K2CdO2 in Pbcn, Li on Cd's site by r2SCAN with HSE06 band edges -> unpaired electrons (charge +1) 2, unpaired electrons (charge 0) 1, unpaired electrons (charge -1) 0.00
Al4B6O15 in R3, Ni at the Al position, Wyck. 3a, frac. coords. 0 0 0 by r2SCAN with HSE06 band edges -> unpaired electrons (charge +1) 0.00, unpaired electrons (charge 0) 1, unpaired electrons (charge -1) 2, unpaired electrons (charge -2) 1
Sr2GeO4 in Fddd, N on O's site by r2SCAN with HSE06 band edges -> unpaired electrons (charge +1) 2, unpaired electrons (charge 0) 1, unpaired electrons (charge -1) 0.00
CuAlTeS in Cc, antisite Cu on the Al sublattice by r2SCAN with HSE06 band edges (remark: further charges may be stable) -> unpaired electrons (charge 0) 0.00, unpaired electrons (charge -1) 1, unpaired electrons (charge -2) 0.00